Q: What does PBEsol give for tetragonal Zr<sub>8</sub>CoPd<sub>6</sub>Au<sub>2</sub>Pb<sub>8</sub> [No. 111] (remark: the magnetic order is undecided)?
A: The total spin moment is 0.70 μB/formula unit.